Simulation summary

orthorhombic LuAuS2 (Pnma) by r2SCAN meta-GGA => density 7.99 g/cm³, cohesive energy 4.87 eV/atom